Calculated properties

[r2SCAN] Mg1 Pt4 Ti2 Zn1 in #166: cell volume (hexagonal axes) = 366.8 Å³, number of atoms in the cell = 24
[PBEsol] O4 Si1 W1 in #52: cell volume = 310.1 Å³, number of formula units Z = 4
[PET-OMat-S (machine-learned potential)] Dy1 Mn1 Sb2 in #129: cell volume (Z = 2) = 189.9 Å³
[PET-OMat-S (machine-learned potential)] Si1 Sn1 Ta4 V6 in #164: cell volume = 186.0 Å³, number of formula units Z = 1
[r2SCAN] Al1 Co3 Ti2 in #123: cell volume (Z = 1) = 76.18 Å³
[r2SCAN+rVV10] double perovskite cesium sodium scandium chloride in #225: cell volume (Z = 4) = 1124 Å³
[PET-MAD-S 1.6 (machine-learned potential)] As1 Ga2 In2 P3 in #6: cell volume = 188.9 Å³, number of atoms in the cell = 8, volume per atom = 23.61 Å³
[HSE06] Cu7 Ir1 in #47: cell volume = 98.35 Å³, number of formula units Z = 1
[r2SCAN+rVV10] In4 S7 Sn1 in #164: cell volume (Z = 1) = 272.4 Å³
[r2SCAN] MgZnSe2 in P4/mmm: cell volume (4 atoms) = 78.62 Å³
[r2SCAN] K2 O12 Se4 Zn3 in #15: cell volume (84 atoms) = 1356 Å³
[PBE] PbHfO2S in P4/mmm: cell volume = 89.07 Å³, number of atoms in the cell = 5, volume per atom = 17.81 Å³
[r2SCAN] O7 Pb2 Y2 in #227: cell volume = 1223 Å³, number of formula units Z = 8
[PBEsol+D3] Al3 As1 P1 Sb1 in #156: cell volume (Z = 1) = 144.1 Å³, volume per atom = 24.02 Å³
[PBEsol] spinel sodium tungstate: cell volume = 758.8 Å³, number of formula units Z = 8, volume per atom = 13.55 Å³
[r2SCAN] Mo6 Re1 Tc1 in #123: cell volume (Z = 1) = 122.9 Å³, volume per atom = 15.36 Å³
[r2SCAN] Ga8 Rh4 Zr3 in #225: cell volume (Z = 8) = 1902 Å³, volume per atom = 15.85 Å³
[r2SCAN] Au2 Ba4 Cu1 Zn1 in #8: cell volume = 1091 Å³, number of formula units Z = 4
[MACE-MPA-0 (machine-learned potential)] Cu1 Ir1 in #65: cell volume (Z = 2) = 54.64 Å³
[r2SCAN+U] Co1 K1 O4 Ti1 in #82: cell volume (Z = 2) = 240.5 Å³
[r2SCAN] Zn(OH)F (zinc hydroxyfluoride) in #62: cell volume (Z = 4) = 148.5 Å³
[r2SCAN+rVV10] Cu5Zn8 in I-43m: cell volume (Z = 4) = 658.3 Å³, volume per atom = 12.66 Å³
[HSEsol] Rh3 Th7 in #186: cell volume (20 atoms) = 528.8 Å³
[MACE-MPA-0 (machine-learned potential)] TiWC2 in R-3m: cell volume (hexagonal axes) = 121.9 Å³, number of atoms in the cell = 12, volume per atom = 10.16 Å³
[MACE-MPA-0 (machine-learned potential)] Al2 As1 Ga2 P3 in #156: cell volume = 172.2 Å³, number of formula units Z = 1, volume per atom = 21.52 Å³
[HSE06] Co1 Mn1 Ni1 Zn1 in #216 (remark: doubtful): cell volume = 205.5 Å³, number of formula units Z = 4
[r2SCAN+rVV10] Nd(NH2SO3)3·2H2O in #2: cell volume (Z = 2) = 560.0 Å³
[PBE] Al1 Ga2 N4 Sc1 in #8: cell volume = 158.3 Å³, number of formula units Z = 2
[r2SCAN] Li2PtAl in F-43m: cell volume = 217.3 Å³, number of formula units Z = 4
[r2SCAN] Pt2 Ru1 in #139: cell volume (Z = 2) = 88.14 Å³
[PBEsol] F6 Fr1 Ru1 in #148: cell volume (hexagonal axes) = 456.7 Å³, number of formula units Z = 3
[MACE-MPA-0 (machine-learned potential)] Fe2Si (diiron silicide) in #189: cell volume = 101.7 Å³, number of formula units Z = 3